First-principles data

Calculations on cubic perovskite NbBaO$_3$ with vdW-DF-cx yield a DOS near E$_F$ (about ±0.2 eV) of 0.247 states/eV per atom. With r2SCAN meta-GGA, we obtain for ordered Zr$_{0.5}$Ti$_{1.5}$Mn [P4/mmm] an unsigned quadrupole coupling constant (QCC) of Mn of 13.6 MHz and a highest nuclear quadrupole resonance frequency of manganese of 4.07 MHz. Calculations on AgScSeTe [R$\bar{3}$m] (keeping the YAgSeTe lattice) with r2SCAN meta-GGA yield an average nearest-neighbor distance of 2.819 Å and an average distance from the Sc site to its 7 nearest neighbors of 3.014 Å. With r2SCAN+rVV10, we obtain for InAu$_2$SbSe$_4$ [P1] (absolute temperature 300 K) a median velocity of phonons carrying heat along the best-conducting direction of 1.0 km s⁻¹ and a median relaxation time of heat-carrying phonons along the highest-κ direction of 8.9 ps. Calculations on Cs$_2$KCoC$_6$N$_6$ [P2$_1$/c] with r2SCAN meta-GGA yield a C$_{11}$ of 21.5 GPa, a C$_{12}$ of 16.8 GPa, a C$_{13}$ of 11.7 GPa, a C$_{22}$ of 29.5 GPa, a C$_{23}$ of 10.9 GPa and a C$_{33}$ of 28.1 GPa. With r2SCAN + spin-orbit coupling, we obtain for Ni$_3$Fe [C2/m] a spin contribution to the magnetization of 1.37 T. Measurements on Ni3Fe (fcc) find a saturation magnetisation of 1.265 T (300 K). Calculations on Zn$_2$GeAs$_3$ [Cc] with r2SCAN meta-GGA yield a nearest-neighbour Ge–As distance of 2.42 Å and a nearest-neighbour Zn–As distance of 2.43 Å. With r2SCAN meta-GGA, we obtain for Sn$_3$CaTe$_4$ [I4$_1$32] a mass density of 5.75 g/cm³, an energy relative to the most stable decomposition products of 25 meV/atom and a cohesive energy of the solid of 3.26 eV/atom.